Computed values

CrRh6Ga in P4/mmm
functional: r2SCAN
3d orbital population per Cr atom (occupied states): 4.9
DOS-weighted average of E − E_F over occupied Cr 3d states: -2.31 eV
4d orbital population per Rh atom (occupied states): 8.2
DOS-weighted average of E − E_F over occupied Rh 4d states: -2.88 eV
4s orbital population per Ga atom (occupied states): 1.2
DOS-weighted average of E − E_F over occupied Ga 4s states: -7.12 eV

Ta3Pt3Cu4 in P3m1
functional: MACE-MPA-0 (machine-learned potential)
bulk modulus B_0: 177 GPa

Ba1 Mg1 Sr1 Te3 in No. 62
functional: r2SCAN+rVV10
5p orbital population per Ba atom (occupied states): 6.0
occupied Ba 5p band center relative to the valence band maximum: -12.83 eV
5s orbital population per Te atom (occupied states): 1.9
occupied Te 5s band center relative to the valence band maximum: -9.94 eV
5p orbital population per Te atom (occupied states): 5.4
occupied Te 5p band center relative to the valence band maximum: -1.50 eV

kappa-Fe3AlC in Pm-3m, (111) surface
functional: PBEsol
work function: 5.18 eV

KSrZn2F8 in I-4
functional: r2SCAN
saturation magnetic polarisation J_s: 0.064 T
spin polarization at the Fermi level: -100 %

Be2 Mn1 in No. 194
functional: r2SCAN
DOS at E_F: 0.19 per eV per atom

Ir1 Mg1 Rh6 in No. 225
functional: r2SCAN
average QTAIM charge of Mg: 1.63 e
average QTAIM charge of Rh: -0.23 e
average QTAIM charge of Ir: -0.24 e

Mg2 O8 V3 in No. 186
functional: r2SCAN+U
hull distance: 53 meV per atom
crystal density: 3.99 g cm⁻³

Cl6 In1 Tl1 U1 in No. 163
functional: r2SCAN+U
magnetic moment: 0.22 Bohr magnetons per atom

Fe1 Pd3 in No. 139
functional: r2SCAN+SOC
Fe orbital magnetic moment (spin quantization axis along c): 0.050 μ_B

Te(10-10) on a BiOF(001) substrate
functional: r2SCAN+rVV10
W_sep: 0.29 J/m²
shortest nearest-neighbour distance across the interface: 2.89 Å
interface dipole potential: -0.11 eV

Cl1 O3 Se1 Tb1 in No. 62
functional: HSE06
average volume per atom: 19.1 Å³/atom

Ba3 Ca1 O9 Pt2 in No. 164
functional: r2SCAN
second-order elastic constant C11: 226 GPa
second-order elastic constant C12: 90.4 GPa
second-order elastic constant C13: 90.5 GPa
second-order elastic constant C33: 209 GPa
second-order elastic constant C44: 73.1 GPa
second-order elastic constant C14: -6.0 GPa

Ba2Pt4AgBi3 in P-4m2
functional: r2SCAN+rVV10
reflectivity at 450 nm: 43 %
reflectivity at 550 nm: 53 %
reflectivity at 633 nm: 51 %
reflectivity at 650 nm: 51 %

Ca2 Na2 O6 Re1 in No. 12
functional: r2SCAN
average volume per atom: 14.0 Å³/atom

sylvite (potassium chloride), p-type carriers
functional: HSE06+SOC
Seebeck coefficient S at T = 600 K and doping concentration 1e+18 cm⁻³: 808 uV/K
Seebeck coefficient S at T = 600 K and doping concentration 1e+19 cm⁻³: 610 uV/K
Seebeck coefficient S at T = 600 K and doping concentration 1e+20 cm⁻³: 413 uV/K
Seebeck coefficient S at T = 600 K and doping concentration 1e+21 cm⁻³: 229 uV/K

ordered BaMg0.75Cd0.25 in No. 123
functional: HSE06
remark: without LO-TO splitting
ω_max(Γ): 151 1/cm

Al7 Fe2 La1 Mg1 in No. 55
functional: r2SCAN
magnetic moment: 0.00 Bohr magnetons per atom

Ag1 Fr2 I6 Sb1 in No. 225
functional: r2SCAN+rVV10
hull distance: 11 meV per atom
crystal density: 5.62 g cm⁻³
heat of formation with spin-orbit effects included: -0.921 eV atom⁻¹

Bi1 Cl6 Cs1 In2 in No. 146
functional: r2SCAN+rVV10
theoretical SOC-corrected minimum direct gap: 2.29 eV

K2MoO3S in C2/m
functional: r2SCAN
E_ST (electron): 0.70 eV
depth of the electron polaron state below the conduction band minimum: 1.68 eV
Mo-site electron polaron level below the conduction band edge: 1.68 eV

S14 Sb8 W7 in No. 143
functional: HSE06
theoretical bandgap: 1.05 eV

Mg2 Mn2 O9 Ta2 in No. 165, 600 K
functional: r2SCAN+U
lattice thermal conductivity: 2.9 W/m-K
lattice thermal conductivity κ_pure of isotopically pure material: 2.9 W/m-K
polycrystalline lattice thermal conductivity (100 nm grain size): 2.3 W/m-K
lattice contribution to the thermal diffusivity: 0.84 mm²/s
ρc_v: 3.40 MJ/(m³ K)
heat-capacity-weighted anharmonic phonon linewidth as a percentage of frequency: 5.3

Ga2 Si1 Sr2 in No. 12
functional: r2SCAN
shortest Ga–Ga distance: 2.42 Å
distance between the nearest gallium and silicon atoms: 2.47 Å
distance between the nearest strontium and gallium atoms: 3.25 Å
distance between the nearest strontium and silicon atoms: 3.27 Å

ordered Ba0.25Sr0.75F2 in No. 221, Sr vacancy (V_{Sr}), growth conditions giving the lowest defect formation energy
functional: r2SCAN with HSE06 band edges
remark: further charges may be stable
defect formation energy E^f for a mid-gap Fermi level: -1.19 eV

warwickite-type MgGaO(BO3)
functional: r2SCAN
average volume per atom: 9.4 Å³/atom

Mo4 Nb5 Ti2 in No. 12
functional: r2SCAN
mean Bader atomic volume of titanium: 11.0 Å^3
mean Bader atomic volume of niobium: 16.7 Å^3
mean Bader atomic volume of molybdenum: 19.8 Å^3

C6H20N3O8P in No. 4
functional: r2SCAN+rVV10
density of states effective mass for electrons: 13 m_0
effective conduction band density of states (300 K): 1.2e+21 per cm³
E_CB2 − E_CB1: 0.00 eV
effective mass of holes: 50 m_0
effective hole mass for density of states calculations: 17 m_0
N_v at 300 K: 1.7e+21 per cm³

Al1 Au2 Pr1 in No. 62
functional: r2SCAN
formation energy per atom: -0.77 eV atom⁻¹

Be1 Hg1 Se4 Si1 in No. 82, constrained to the BeHgGeSe4 lattice
functional: r2SCAN
theoretical direct gap E_g,dir: 1.589 eV

N3 W1 Y1 in No. 161
functional: r2SCAN
theoretical E_g (direct): 1.97 eV

Rb1 Se4 Ta1 Tl2 in No. 121
functional: r2SCAN+rVV10
density of states effective mass for electrons: 2.3 m_0
effective conduction band density of states (300 K): 8.7e+19 per cm³
E_CB2 − E_CB1: 0.01 eV
effective mass of holes: 0.67 m_0
effective hole mass for density of states calculations: 1.4 m_0
N_v at 300 K: 4.3e+19 per cm³